Simulation summary

## Y2PdSi3 (space group P6/mmm, No. 191)
r2SCAN results
DOS at EF: 0.35 per eV per atom